{"formula": "Y(SeO3)F", "sg": "P2_1/c, #14", "case": "at 300 K", "xc": "r²SCAN", "phonon thermal conductivity along the a axis [W/m·K]": 3.4, "κL along b [W/m·K]": 2.8, "κ_lat (c axis) [W/m·K]": 2.7}
{"formula": "BiAlIrO6", "sg": "P-31c, #163", "case": "at 600 K", "xc": "r²SCAN", "phonon thermal conductivity along the a axis [W/m·K]": 2.5, "κL along b [W/m·K]": 2.5, "κ_lat (c axis) [W/m·K]": 2.2}